DFT results

r²SCAN gives SrLaNi2 (#38) a colour CIELAB (L*) of 77, a colour CIELAB (a*) of 0.00, a colour CIELAB (b*) of -1 and a colour CIELAB (C*) of 1.

r²SCAN predicts that Mg8IrSn2 (#71) has a colour CIELAB (L*) of 84, a colour CIELAB (a*) of -3, a colour CIELAB (b*) of -1 and a colour CIELAB (C*) of 3.

r2SCAN+rVV10 gives ZnSn4Sb5 (#160) a colour CIELAB (L*) of 69, a colour CIELAB (a*) of 0.00, a colour CIELAB (b*) of -7 and a colour CIELAB (C*) of 7.

r²SCAN gives Ta6CrPt (#139) a colour CIELAB (L*) of 81, a colour CIELAB (a*) of 2, a colour CIELAB (b*) of 5 and a colour CIELAB (C*) of 5.

r²SCAN gives ordered Mo3Ge0.5Si0.5 (#200) a colour CIELAB (L*) of 81, a colour CIELAB (a*) of 0.00, a colour CIELAB (b*) of -2 and a colour CIELAB (C*) of 2.

r²SCAN gives CaMg6In6 (#71) a colour CIELAB (L*) of 91, a colour CIELAB (a*) of -1, a colour CIELAB (b*) of -1 and a colour CIELAB (C*) of 1.

r²SCAN predicts that CrAl2 (#63) has a colour CIELAB (L*) of 77, a colour CIELAB (a*) of -2, a colour CIELAB (b*) of 5 and a colour CIELAB (C*) of 6.

r²SCAN gives Zr2Ir12Si7 (#147) a colour CIELAB (L*) of 78, a colour CIELAB (a*) of -1, a colour CIELAB (b*) of 3 and a colour CIELAB (C*) of 3.